DFT results

At the r2SCAN+SOC level, AgMn2InSe4 [I-42m] shows a magnetic anisotropy constant of -0.048 MJ/m³ and a magnetic anisotropy energy of -0.031 meV per magnetic atom.